| Compound | Space group | Method | Result |
|---|---|---|---|
| tetragonal nickel manganese nitride NiMn5N5 | P4/nmm, #129 | r2SCAN | conventional cell volume 207.5 Å³; number of atoms in the cell 22 |
| trigonal strontium vanadium oxide Sr5V3O13 | P-3, #147 | r2SCAN+U | cell volume V 639.2 Å³; number of atoms in the cell 42; volume per atom 15.22 Å³ |
| Al2PtPd | P4/mmm | TM | conventional cell volume 56.69 Å³; number of formula units Z 1 |
| wurtzite MgTe | - | PET-OMat-S (machine-learned potential) | unit cell volume 138.1 Å³; number of formula units Z 2; volume per atom 34.52 Å³ |